{"compound": "C₆N₆Se₃", "space_group": "P2₁/m", "method": "MACE-MPA-0+D3(BJ) (machine-learned potential)", "conventional cell volume [Å³]": 459.3, "number of atoms in the cell": 30}
{"compound": "Li₆InN₃", "space_group": "Pnma", "method": "r2SCAN", "conventional cell volume (Z = 4) [Å³]": 386.0}
{"compound": "V5Ge", "space_group": "Cmmm", "method": "PBEsol", "conventional cell volume (Z = 2) [Å³]": 156.5}
{"compound": "MoO₃", "space_group": "I23", "method": "SCAN", "conventional cell volume (32 atoms) [Å³]": 425.0}